{"formula": "Rb₃Au₃As₂", "sg": "R-3m, rhombohedral", "xc": "r2SCAN+rVV10", "electric field gradient asymmetry η at the arsenic nucleus": 0.00}
{"formula": "SrCo₃Pd₄O₁₂", "sg": "Im-3, cubic", "xc": "r2SCAN+U", "electric field gradient asymmetry η at the oxygen nucleus": 0.62, "absolute value of the nuclear quadrupole coupling constant of oxygen [MHz]": 8.94, "maximum oxygen nuclear quadrupole resonance (NQR) frequency [MHz]": 2.52}
{"formula": "LiTh2Si2", "sg": "P4/mbm", "xc": "r2SCAN", "electric field gradient asymmetry η at the silicon nucleus": 0.84}
{"formula": "BaPdPtGa₂", "sg": "P4/nmm, tetragonal", "xc": "r2SCAN", "electric field gradient asymmetry η at the barium nucleus": 0.00, "EFG tensor eigenvalue V_zz for Pd [×10²¹ V/m²]": 9.85, "electric field gradient asymmetry η at the palladium nucleus": 0.00}